DFT results

amorphous Si0.95Mg0.05O1.52N0.29; r2SCAN+rVV10 (remark: a learned potential made the glass; the cells have voids); vibrational entropy at 300 K 1.58 k_B per atom; zero-point energy 105 meV/atom